Computed values

NiMo₂O₇ [P-1, no. 2] by r2SCAN+U+rVV10 => volume 13.5 Å³ per atom
Hf3Ti3Au2 [Pmma], 2 + 2 superlattice by r²SCAN => volume 18.9 Å³ per atom
V5MoAl2 [P-4m2] by r²SCAN => volume 13.9 Å³ per atom
Nb₆Mo [C2/m, no. 12] by GGA-PBEsol => volume 17.1 Å³ per atom
Y₆MgIn₅ [Cmmm, no. 65] by r²SCAN => volume 26.5 Å³ per atom
Tl2ThSnTe4 [P2/m] by r2SCAN+rVV10 => volume 35.7 Å³ per atom
La₈RuPd₂ [C2/m, no. 12] by r²SCAN => volume 32.6 Å³ per atom
AuAlWO₆ [P1, no. 1] by r²SCAN => volume 12.1 Å³ per atom
Ba2RhPt3Sn4 [P-4m2] by r²SCAN => volume 24.0 Å³ per atom
C17H15ClO2S [P-1] by r2SCAN+rVV10 => volume 10.1 Å³ per atom
Pb₄GeSe₂Te₃ [R3m, no. 160] by r²SCAN => volume 31.0 Å³ per atom
Tl2Ga2Se3Te [R3m] by BEEF-vdW => volume 32.7 Å³ per atom